Compound, Symmetry, Functional, Remark, Result
Ta77N23 glass, -, r2SCAN, a learned potential made the glass; some cells are partly ordered, vibrational entropy at 300 K 3.85 k_B per atom; zero point energy EZP 41.4 meV atom⁻¹
Ta2Ge, I4/mcm, r2SCAN, -, lowest optical-branch frequency at the BZ center (negative for an imaginary mode) 68.19 1/cm; directionally averaged linear coefficient of thermal expansion (CTE) at 300 K 6.632 ppm/K; mean Gruneisen parameter ⟨γ⟩ (300 K) 1.798; Cp (300 K) 72.57 J/(mol K); entropy at 298.15 K 103.89 J/(mol K)